- cubic ZrRh3(110) deposited on monoclinic Sr2B2O5(001): r2SCAN+rVV10 with HSE06 band edges (remark: this method failed a lab check: a barrier's change between two metals on one substrate) electron barrier 1.78 eV, hole barrier 4.39 eV